DFT results

Task: estimate the GGA-PBEsol result for okayamalite (B2Ca2O7Si) (+2% uniaxial strain along [100], other dimensions held) (remark: doubtful).
Answer: directional harmonic mean hole mass ⟨1/mh*⟩⁻¹ 6.209 m_0

Task: estimate the rev-vdW-DF2 result for F8GaNb (space group Cmmm, orthorhombic) (remark: doubtful).
Answer: directional harmonic mean hole mass ⟨1/mh*⟩⁻¹ 4.259 m_0

Task: estimate the MGGAC result for BaCd2Cs2Se4 (space group C2/m, monoclinic) (remark: doubtful).
Answer: directional harmonic mean hole mass ⟨1/mh*⟩⁻¹ 1.312 m_0

Q: What does r²SCAN give for Br6PtSr (space group R-3, rhombohedral)?
A: The directional harmonic mean hole mass ⟨1/mh*⟩⁻¹ is 1.952 m_0, the G_VRH is 9.79 GPa, the polycrystalline Young's modulus (Hill) is 25.85 GPa, the C11 is 36.75 GPa and the C12 is 14.46 GPa.